We ran r²SCAN+rVV10 on tetragonal NaLi₄I₅ (I4/mmm, no. 139) and found that its calculated least direct gap with spin-orbit coupling is 4.58 eV.
We ran r²SCAN+rVV10 on monoclinic RbTlSiTeSe₂ (C2/m, no. 12) and found that its calculated least direct gap with spin-orbit coupling is 1.39 eV.
When TlAgB2Cl8 (R-3) is calculated with r²SCAN+rVV10, the calculated least direct gap with spin-orbit coupling is 4.41 eV.